| formula | space group | theory | remark | result |
|---|---|---|---|---|
| C14 Laves phase NbFe2 | P63/mmc | DFT-PBEsol | doubtful | unit cell volume (Z = 4) 149.4 Å³ |
| Ba2NCl | R-3m | PET-OMAD-S (machine-learned potential) | - | unit cell volume (hexagonal axes) 324.0 Å³; number of atoms in the cell 12 |
| mercury zinc telluride (Hg<sub>4</sub>ZnTe<sub>5</sub>) | R-3m | PET-OMat-S (machine-learned potential) | - | unit cell volume (hexagonal axes) 845.6 Å³; number of formula units Z 3 |
| Mg-La compound Mg<sub>3</sub>La | I4/mmm | DFT-PBEsol | - | unit cell volume 423.0 Å³; number of formula units Z 4; volume per atom 26.43 Å³ |
| tetragonal scheelite BiO<sub>4</sub>V | I4<sub>1</sub>/a | SG4 | - | unit cell volume (24 atoms) 302.4 Å³ |
| cesium gold calcium telluride (CsAuCaTe<sub>2</sub>) | Cmme | DFT-PBEsol | - | unit cell volume 759.3 Å³; number of formula units Z 4 |
| ordered SrHf<sub>0.5</sub>Zr<sub>0.5</sub>O<sub>3</sub> | P4mm | DFT-r2SCAN | - | unit cell volume (10 atoms) 140.8 Å³; volume per atom 14.08 Å³ |
| Zn5Se4S | I-4 | r2SCAN+rVV10 | - | unit cell volume (20 atoms) 435.4 Å³; volume per atom 21.77 Å³ |